DFT results

Sn4SSe2Te in P4/mmm was studied in SevenNet-l3i5 (machine-learned potential), where its cell volume (8 atoms) equals 226.1 Å³.